DFT results

At the r2SCAN level, SrCuGaN (#129) shows a cell volume of 137.2 Å³ and a number of atoms in the cell of 8. According to PET-OMat-S (machine-learned potential), manganese tetraboride (MnB4) (#71) has a unit cell volume (Z = 2) of 72.85 Å³ and a volume per atom of 7.285 Å³. According to r2SCAN, Ca2Cu2Sn (#71) has a unit cell volume of 218.7 Å³ and a number of formula units Z of 2. At the PET-OMat-S (machine-learned potential) level, Au2MgZnAs2 (#115) (remark: doubtful: it relaxed to a cell whose proportions differ from the given one's by over 8%) shows a unit-cell volume of 123.3 Å³ and a number of formula units Z of 1.